[HSE06 + SOC] cubic Pt3Bi2Se2 (I213): intrinsic electrical conductivity divided by the relaxation time at room temperature = 160 ×10¹⁸ per Ω m s, intrinsic electrical conductivity divided by the relaxation time at 600 K = 160 ×10¹⁸ per Ω m s, intrinsic electrical conductivity divided by the relaxation time at 900 K = 160 ×10¹⁸ per Ω m s
[r²SCAN] rhombohedral BaZrN2 (R-3m), (10-10) biaxial strain, ε = +1.6%: strain-induced change in total energy = 8.113 meV/atom, mean in-plane normal stress in the tension-positive convention = 5.158 GPa
[r²SCAN] tetragonal LaV2Ir2 (I4/mmm): absorptive part of the interband relative permittivity at 3 eV = 14, absorptive part of the interband relative permittivity at 5 eV = 14
[r²SCAN] Mg14HfZn (P-6m2): 400–700 nm absorption cross section per volume of a sphere in water in the small-particle limit = 9.7 μm²/μm³, 700–1350 nm absorption cross section per volume of a sphere in water in the small-particle limit = 2.1 μm²/μm³
[HSE06 + SOC] tetragonal Zn3BeSe4 (I-42m), electron carriers: maximum power factor divided by relaxation time at room temperature = 1.6 ×10¹⁰ W/(m K² s), maximum power factor divided by relaxation time at 600 K = 4.4 ×10¹⁰ W/(m K² s), maximum power factor divided by relaxation time at 900 K = 8.0 ×10¹⁰ W/(m K² s)
[r²SCAN] tetragonal NdPaN2Se (I4mm) (remark: 4f levels left out): formation energy relative to the convex hull = 45 meV/atom, density = 8.34 g/cm³
[HSE06] rock-salt YN (Fm-3m), Pb substituting for Y, 1 in 16 (remark: doubtful): net spin magnetisation per cell = 0.500 μB, largest local magnetic moment (spin contribution) = 0.104 μB
[PET-OMat-S (machine-learned potential)] tetragonal La5PtZn4 (P4/mmm): bulk modulus K = 49 GPa
[r²SCAN+rVV10] orthorhombic SnSe2 (Ibam), 119Sn Mössbauer parameters: δ_IS (Sn, rel. to CaSnO3 or SnO2) = 1.58 mm/s, QS(Sn) = -0.36 mm/s, EFG V_zz (Sn) = 3.94 ×10²¹ V/m², η_Q(Sn) = 0.86
[r²SCAN] tetragonal TaRu5Si4 (P4/mmm): density = 10.20 g/cm³, energy above the lowest-energy combination of other phases = 18 meV/atom, E_coh = 6.43 eV per atom, density of states at the Fermi level = 0.35 per eV per atom
[r²SCAN] tetragonal Pd2AuCu9 (P4/mmm), Pt_Cu (site 2 of 4), site fraction 1/36: lattice parameter a = 3.695 Å, c lattice constant = 11.15 Å, mean dopant-site bond length (CN = 12) = 2.646 Å, relative change in volume per atom = 0.746 %
[r²SCAN] cubic Mg2RhAu (110) surface (Fm-3m), 4.5 Å thin film: average nearest-neighbor distance ⟨d_NN⟩ = 2.698 Å, film thickness (nucleus to nucleus) = 2.652 Å, minimum interatomic distance = 2.674 Å
[r²SCAN] tetragonal CaPt2InSi (P4/nmm): shear modulus μ = 28.5 GPa, Young modulus = 78.9 GPa, Poisson's ratio (μ) = 0.39, density = 9.77 g/cm³, bulk modulus B = 114 GPa, universal anisotropy index A^U = 0.47
[r²SCAN+rVV10] tetragonal BaS3 (P-421m), T/K = 300: cutoff frequency for 50% of the phonon heat transport in 100 nm grains = 54 1/cm, cutoff frequency for 90% of the phonon heat transport in 100 nm grains = 94 1/cm
[HSE06] cubic CsRbZnTe (F-43m): computed E_g = 2.38 eV
[r²SCAN] tetragonal BaAu3Sb (201) surface (P4/nmm): specific surface energy = 0.45 J/m^2
[r²SCAN with HSE06 band edges] orthorhombic CaMgGe (Pnma), Vac_Mg, optimal growth conditions for forming the defect: midgap formation energy = 0.88 eV
[r²SCAN with HSE06 band edges] Sr3Ga2P4 (C2/c), Li on Sr's site, site 4e at 0 0.1 0.25: (+1/-1) defect level above the top of the valence band = 0.31 eV, (+1/-1) defect level below the bottom of the conduction band = 1.46 eV
[r²SCAN+U+rVV10] trigonal Tl3SrMn2Cl9 (P-3m1): formation energy relative to the convex hull = 58 meV/atom, density = 4.44 g/cm³, formation energy with SOC = -1.618 eV per atom
[r²SCAN] tetragonal Cs2MgTiTe4 (I-42m): heat of formation = -1.10 eV per atom
[r²SCAN+rVV10] Fm-3m NdSb(100) on I222 Ag2BaSnSe4(001) (remark: this method failed a lab check: work of separation): interface separation energy = 0.657 J/m^2
[r²SCAN] tetragonal Mn2CoB2 (P4/mbm): electronic DOS at the Fermi energy = 0.34 per eV per atom
[r²SCAN] tetragonal Sc2WSi2 (P4/mbm): electronic DOS at the Fermi energy = 0.49 per eV per atom
[r²SCAN] cubic NaTl3F6 (Fm-3m): bulk modulus K = 42 GPa